Simulation summary

- MgZn₆Ga₂ in Immm, orthorhombic: HSE06 mean density of states in a window of roughly ±0.4 eV centred on E_F 0.297 states/eV per atom
- Nb₅Bi in Cmmm, orthorhombic: PBEsol mean density of states in a window of roughly ±0.4 eV centred on E_F 0.826 states/eV per atom
- Nb₇Pt in R3̄m, rhombohedral, neutral V_Nb (site 2 of 3), calculated in a cell of 32 atoms: HSE06 mean density of states in a window of roughly ±0.4 eV centred on E_F 0.678 states/eV per atom
- C₆H₈As₂O₄ in P2₁/c, monoclinic: HSE06+D3(BJ) mean density of states in a window of roughly ±0.4 eV centred on E_F 0.029 states/eV per atom